Simulation summary

r²SCAN+rVV10 gives a Pnma SrHfO3 (010)/P4/nmm LaSF (001) junction a work of separation of 1.25 J/m², a shortest distance across of 2.39 Å and an interface dipole of -1.44 eV. DFT-r2SCAN gives IrBi3O7 in Cmcm, #63 a magnetisation of 0.058 T and a spin polarisation at Fermi level of -14 %. DFT-r2SCAN gives a (110)-oriented cubic Sr2Si surface in Fm-3m, #225 (Sr2Si-terminated, with Sr2Si beneath) a filled surface states above valence top of 0.18 eV and a tensile surface stress averaged over directions of 0.4 N/m. r²SCAN+rVV10 predicts that PtLa6Se2S3 in C2/m, #12 has a resistivity times mean free path along worst axis of 68.4 ×10⁻¹⁶ Ω m². r²SCAN+rVV10 gives ordered DySI0.5Cl0.5 in Pmm2, #25 (remark: 4f levels left out) an energy above hull of 16 meV/atom, a density of 5.12 g/cm³ and a formation energy with spin-orbit coupling of -2.296 eV/atom. r²SCAN+SOC predicts that electrons in the conduction band of Ni3Cs2Se4 in Fmmm, #69 (remark: The undoped crystal's own electrons and holes change the coefficient by 10 μV/K or more up to 10¹⁸ per cm³ at 600 K and up to 10¹⁹ at 900 K, and the second set's often at heavier doping and lower temperature too. Those values hang on the gap, and on giving electrons and holes the same relaxation time. r2SCAN usually makes a gap too narrow. HSE06 gives these bands a gap of 1.93 eV) has a Seebeck coefficient at 300 K (doping 1e+18 per cm³) of -669 μV/K, a Seebeck coefficient at 300 K (doping 1e+19 per cm³) of -471 μV/K, a Seebeck coefficient at 300 K (doping 1e+20 per cm³) of -280 μV/K and a Seebeck coefficient at 300 K (doping 1e+21 per cm³) of -108 μV/K. DFT-HSE06 predicts that CaP4 in P2_1/c, #14 has a volume of 23.1 Å³ per atom. DFT-PBEsol predicts that GaHgMn4C2 in P-6m2, #187 (FM spin arrangement) has a lattice constant a of 2.916 Å, a lattice constant c of 12.53 Å, a density of 9.250 g/cm³ and a mean distance to the nearest neighbour of 2.145 Å.